Calculated properties

hexagonal Ca<sub>5</sub>Cr<sub>3</sub>O<sub>12</sub>Cl (space group P6<sub>3</sub>)
functional: HSE06 hybrid DFT
calculated band gap: 2.38 eV

lucabindiite (KAs<sub>4</sub>O<sub>6</sub>Cl)
functional: r2SCAN+rVV10
calculated band gap: 3.92 eV

Cs3Ag2I (space group P4/mmm), -3% uniaxial strain along [100]
functional: vdW-DF-cx
calculated band gap: 0.40 eV

monoclinic KGaSiS<sub>4</sub> (space group C2)
functional: HSE12s
calculated band gap: 4.21 eV

Sr2Au3Zn5 (space group P-4m2)
functional: r2SCAN meta-GGA
calculated band gap: 0.00 eV

tetragonal Mg<sub>2</sub>SnSiN<sub>4</sub> (space group I-4), (001)-plane biaxial strain: -1.5%
functional: DFT (PBEsol)
calculated band gap: 2.16 eV

tetragonal ZrTi<sub>2</sub>In<sub>5</sub> (100) (space group I4/mmm), 8.5 Å slab
functional: DFT-LDA
calculated band gap: 0.00 eV

monoclinic Sm<sub>5</sub>Pt<sub>2</sub>O<sub>12</sub> (space group C2/m)
functional: HSE06 hybrid DFT
remark: 4f levels left out
calculated band gap: 0.00 eV

orthorhombic Rb<sub>2</sub>Li<sub>2</sub>ZrSe<sub>4</sub> (space group C222)
functional: DFT-LDA
calculated band gap: 2.24 eV

monoclinic Zn<sub>2</sub>VO<sub>3</sub>(PO<sub>4</sub>) (space group Cm)
functional: r2SCAN meta-GGA
calculated band gap: 2.65 eV

cubic Cu<sub>3</sub>Si (space group Pm-3m), constrained to the Ni<sub>3</sub>Si lattice
functional: OFR2
calculated band gap: 0.00 eV

monoclinic K<sub>2</sub>BaThSe<sub>4</sub> (space group P2/m)
functional: HSE06 hybrid DFT
calculated band gap: 2.72 eV